First-principles data

Q: What does r2SCAN+rVV10 give for SnCs4F6 (space group Imm2)?
A: The unit-cell volume is 566.5 Å³ and the number of formula units Z is 2.

Q: What does rev-vdW-DF2 give for Bi4Te3 (space group R-3m)?
A: The unit-cell volume (hexagonal axes) is 1472 Å³, the number of atoms in the cell is 42 and the volume per atom is 35.05 Å³.

Q: What does MACE-MPA-0 (machine-learned potential) give for Zn2Cs2AsP (space group C2/m)?
A: The unit-cell volume is 739.3 Å³, the number of formula units Z is 4 and the volume per atom is 30.80 Å³.

Task: estimate the r²SCAN result for Ti5Zr (space group P-62m).
Answer: unit-cell volume 110.1 Å³, number of formula units Z 1 and volume per atom 18.35 Å³

Task: estimate the r²SCAN result for Ba3Zn2O5 (space group Immm).
Answer: unit-cell volume 336.9 Å³, number of formula units Z 2 and volume per atom 16.85 Å³

Q: What does r²SCAN give for Mg3B2 (space group P6_3/mmc)?
A: The unit-cell volume (10 atoms) is 145.0 Å³.

Q: What does r2SCAN+rVV10 give for Ca3Se2S (space group Cc)?
A: The unit-cell volume (24 atoms) is 801.1 Å³ and the volume per atom is 33.38 Å³.

Q: What does PET-OMat-S (machine-learned potential) give for Cu3NbTi2 (space group P3m1)?
A: The unit-cell volume (6 atoms) is 89.36 Å³ and the volume per atom is 14.89 Å³.

Task: estimate the HISS result for YScAsSb (space group R3m).
Answer: unit-cell volume (hexagonal axes) 298.3 Å³, number of atoms in the cell 12 and volume per atom 24.86 Å³

Q: What does r2SCANh give for Mg4Se3S (space group P-43m)?
A: The unit-cell volume (8 atoms) is 201.1 Å³.

Task: estimate the r²SCAN result for PdCo3Fe (space group P2_1/m).
Answer: unit-cell volume (10 atoms) 119.8 Å³

Task: estimate the PBE+U result for BaMn2Sb2 (space group I4/mmm).
Answer: unit-cell volume (Z = 2) 298.8 Å³